{"compound": "NiPd", "space_group": "P-6m2", "system": "+1.5% equibiaxial strain in (10-10), other strain components zero", "method": "DFT (PBE)", "net magnetic moment [μB/atom]": 0.57}
{"compound": "RbSbCl₂F₂", "space_group": "P2/c", "method": "r²SCAN+rVV10", "net magnetic moment [μB/atom]": 0.00}
{"compound": "AgTmTe₂", "space_group": "P-3m1", "method": "r²SCAN+rVV10", "remark": "4f moments left out", "net magnetic moment [μB/atom]": 0.00}
{"compound": "HfNbB3", "space_group": "Cmcm", "method": "r²SCAN+rVV10", "net magnetic moment [μB/atom]": 0.00}
{"compound": "YScFe4B4", "space_group": "P4/mmm", "method": "r2SCAN meta-GGA", "net magnetic moment [μB/atom]": 0.00}
{"compound": "rutile platinum dioxide", "space_group": "P4₂/mnm", "method": "HSE06+D3", "net magnetic moment [μB/atom]": 0.00}
{"compound": "TiWB3", "space_group": "Cmcm", "method": "DFT (PBE)", "net magnetic moment [μB/atom]": 0.00}
{"compound": "Pt₃RhHf₃", "space_group": "R-3", "method": "r2SCAN meta-GGA", "net magnetic moment [μB/atom]": 0.00}
{"compound": "Ti₂CaSrO₆", "space_group": "R3", "method": "r2SCAN meta-GGA", "net magnetic moment [μB/atom]": 0.00}
{"compound": "PtPoO₄", "space_group": "P2₁/c", "method": "r²SCAN+rVV10", "net magnetic moment [μB/atom]": 0.00}
{"compound": "Pt3InAl2", "space_group": "P6/mmm", "method": "r2SCAN meta-GGA", "net magnetic moment [μB/atom]": 0.00}
{"compound": "Ba5SrC12O12N12", "space_group": "R3", "method": "r²SCAN+rVV10", "net magnetic moment [μB/atom]": 0.00}
{"compound": "AgSbI₄", "space_group": "P2/m", "method": "r²SCAN+rVV10", "net magnetic moment [μB/atom]": 0.00}
{"compound": "SnCaLiN", "space_group": "I4mm", "method": "r2SCAN meta-GGA", "net magnetic moment [μB/atom]": 0.00}
{"compound": "strontium niobium oxynitride", "space_group": "Ima2", "method": "r2SCAN meta-GGA", "net magnetic moment [μB/atom]": 0.00}
{"compound": "Na3InO3", "space_group": "C2/m", "method": "DFT (PBE)", "net magnetic moment [μB/atom]": 0.00}
{"compound": "VRh", "space_group": "Cmmm", "method": "DFT (PBE)", "net magnetic moment [μB/atom]": 0.00}
{"compound": "Ti₁₅Nd₁₄O₃₉S₁₂", "space_group": "C2", "method": "r2SCAN meta-GGA", "remark": "4f moments left out", "net magnetic moment [μB/atom]": 0.00}
{"compound": "CoCu", "space_group": "P-6m2", "system": "+0.8% biaxial strain in the (10-10) plane", "method": "vdW-DF", "net magnetic moment [μB/atom]": 0.79}
{"compound": "LiNbWO6", "space_group": "P-421m", "method": "r2SCAN meta-GGA", "net magnetic moment [μB/atom]": 0.00}
{"compound": "Au₃Er₁₁", "space_group": "P2₁/m", "method": "r2SCAN meta-GGA", "remark": "4f moments left out; the magnetic order is undecided", "net magnetic moment [μB/atom]": 0.09}
{"compound": "double perovskite TaLa₂NaO₆", "method": "DFT (PBE)", "net magnetic moment [μB/atom]": 0.00}
{"compound": "BiPt₄As₄P₂", "space_group": "Cc", "method": "r2SCAN meta-GGA", "net magnetic moment [μB/atom]": 0.00}
{"compound": "Na₃RbHF₃", "space_group": "Pm-3m", "method": "r²SCAN+rVV10", "net magnetic moment [μB/atom]": 0.00}
{"compound": "WTi₂C₂N", "space_group": "P-3m1", "method": "r2SCAN meta-GGA", "net magnetic moment [μB/atom]": 0.00}
{"compound": "Sc₇NiBr₁₂", "space_group": "R-3", "method": "r²SCAN+rVV10", "remark": "the magnetic order is undecided", "net magnetic moment [μB/atom]": 0.05}
{"compound": "Cs4AsI", "space_group": "P21/m", "method": "r²SCAN+rVV10", "net magnetic moment [μB/atom]": 0.00}
{"compound": "Cr₂Ge₂O₇", "space_group": "C2/m", "method": "r2SCAN meta-GGA", "net magnetic moment [μB/atom]": 0.00}
{"compound": "Ir₂TaLu", "space_group": "Fm-3m", "method": "r2SCAN meta-GGA", "net magnetic moment [μB/atom]": 0.00}
{"compound": "AlCoCu2", "space_group": "P4mm", "method": "DFT-LDA", "net magnetic moment [μB/atom]": 0.01}
{"compound": "Be2SiO4", "space_group": "R-3", "method": "r2SCAN meta-GGA", "net magnetic moment [μB/atom]": 0.00}
{"compound": "strontium metaborate", "space_group": "Pbcn", "method": "r2SCAN meta-GGA", "net magnetic moment [μB/atom]": 0.00}